DFT results

According to r2SCAN+rVV10 with HSE06 band edges, Ge on Pd's site in PdGeS3 [C2/m] (in the growth that favours it most) (remark: further charges may be stable) has a defect formation energy at mid-gap of 0.60 eV.

At the r2SCAN level, Hf2TaVGe2 [Immm] shows a modulus of rigidity of 84.7 GPa, an elastic modulus of 217 GPa, a Poisson's ratio of 0.28, a theoretical density of 11.8 g/cm3, a bulk modulus of 165 GPa and a universal elastic anisotropy index of 1.9.